PBEsol gives TiCu2Al in P4mm a formation energy from the elements of -0.21 eV atom⁻¹. r2SCAN predicts that ScNiPb in Pnma has a formation energy from the elements of -0.40 eV atom⁻¹. r2SCAN gives CuTaF6 in P312 a formation energy from the elements of -2.90 eV atom⁻¹. r2SCAN+rVV10 predicts that YMn4Ga2Ge2 in I4/mmm has a formation energy from the elements of -0.42 eV atom⁻¹.